First-principles data

pyrochlore Bi$_{2}$Ir$_{2}$O$_{7}$
functional: r2SCAN
volume: 13 Å³/atom

Cu$_{2}$F$_{5}$ (space group C2/c, No. 15)
functional: r2SCAN
shear modulus: 37.6 GPa
Young's modulus: 95.7 GPa
Poisson ratio: 0.27
density: 4.76 g/cm³
hydrostatic bulk modulus: 67.5 GPa
universal anisotropy index: 1.4

Ba$_{3}$Sn$_{2}$Bi$_{2}$ (space group C2/m, No. 12)
functional: r2SCAN+rVV10
permittivity at 633 nm (ε1): 4.9
permittivity at 633 nm (ε2): 12

Mg$_{2}$GaPN$_{4}$ (space group Pmn2$_{1}$, No. 31), at 300 K
functional: r2SCAN
frequency below which heat is carried in 100 nm grains (50%): 133 cm-1
frequency below which heat is carried in 100 nm grains (90%): 309 cm-1

AcPdRuO$_{6}$ (space group P$\bar{3}$1c, No. 163)
functional: r2SCAN
hole mass (in the ab plane): 7.3 m_e
hole mass (along c): 33 m_e

InGeS3 (space group P-31m), interstitial H, in the growth that favours it most
functional: r2SCAN+rVV10 with HSE06 band edges
formation energy with Fermi level at valence band top (charge +1): -0.05 eV
formation energy with Fermi level at valence band top (charge -1): 2.84 eV

Y3NiPt2In3 (space group P-62m)
functional: r2SCAN
energy of formation: -1.0 eV/atom

Mg$_{5}$MnS$_{6}$ (space group C2/m, No. 12)
functional: HSE06
calculated least direct gap: 3.46 eV

WTl$_2$Br$_4$Cl$_2$ (space group C2/m)
functional: r2SCAN+U+rVV10
sizes of spin moments (with spin-orbit coupling, W): 1.23 μB

Nb4V2Si5 (space group Ibam)
functional: r2SCAN
rms displacement along one axis at 0 K (Nb): 0.033 Å
rms displacement along one axis at 0 K (V): 0.038 Å
rms displacement along one axis at 0 K (Si): 0.046 Å

FeAl$_{3}$ (space group Cmcm, No. 63)
functional: r2SCAN
mean interband ε2 from 800 to 2500 nm: 22

MgCdGe$_{2}$P$_{4}$ (space group I$\bar{4}$, No. 82), on the lattice of MgCdSi2P4
functional: PBEsol
remark: doubtful
mean electronic relative permittivity: 10.79
long-wavelength refractive index (mean over directions): 3.285

Ba$_{2}$PrSbO$_{6}$ (space group Fm$\bar{3}$m, No. 225)
functional: r2SCAN shifted to the HSE06 gap
remark: 4f levels left out
refractive index at long wavelengths: 1.94
electronic permittivity: 3.78
refractive index at 589 nm: 1.98
Abbe number: 41
onset of direct absorption at 1 per μm: 6.29 eV
calculated onset above band gap: 0.60 eV

1L-MoSi$_{2}$N$_{4}$ in contact with Cd(10$\bar{1}$0)
functional: r2SCAN+rVV10
change of vacuum level on adding the sheet: -0.351 eV

Li$_{3}$MnO$_{2}$F$_{2}$ (space group Cc, No. 9)
functional: r2SCAN+U
bulk modulus: 94 GPa

CuSiO$_{3}$ (space group Pnma, No. 62)
functional: r2SCAN+U+rVV10
bulk modulus: 169 GPa